Within AFQMC on cohesion (with the RPA's size correction), PbO (P4/nmm) is found to have an E_coh (AFQMC) of 4.29 eV/atom and a correlation fraction of the cohesive energy (E_coh^corr/E_coh) of 55 %. Experimentally, PbO (P4/nmm) has a cohesive energy of 3.4214 eV per atom (red, 0 K). zircon (ZrSiO4) was studied in AFQMC on cohesion (with the RPA's size correction), where its E_coh (AFQMC) equals 7.12 eV/atom and its correlation fraction of the cohesive energy (E_coh^corr/E_coh) equals 30 %.